Computed values

orthorhombic Y₂NiB₁₀ (space group Pbam, #55) was studied in r2SCAN meta-GGA, where its G equals 127 GPa, its elastic modulus equals 312 GPa, its Poisson's ratio equals 0.23, its D_calc equals 4.52 g/cm^3, its bulk modulus equals 193 GPa and its universal anisotropy factor A_U equals 0.99. Within r2SCAN + spin-orbit coupling, monoclinic C₆H₅AgN₂O₂S (space group P2₁/c, #14) is found to have a spin-orbit-induced spin splitting in the valence band of 0.00 meV, a k-linear spin-splitting coefficient of the valence band of 0.00 eV Å, a spin-splitting energy ΔE (CB) of 0.00 meV and a coefficient α of the linear-in-k spin splitting in the conduction band of 0.00 eV Å.